{"compound": "Tl3AsO4", "space_group": "P63, #173", "method": "PBEsol", "conventional cell volume [Å³]": 336.4, "number of atoms in the cell": 16}
{"compound": "intermetallic TaPd2Cu", "space_group": "I4/mmm, #139", "method": "EAM (force field)", "remark": "doubtful: it relaxed to a cell whose proportions differ from the given one's by over 8%", "conventional cell volume [Å³]": 118.2, "number of atoms in the cell": 8}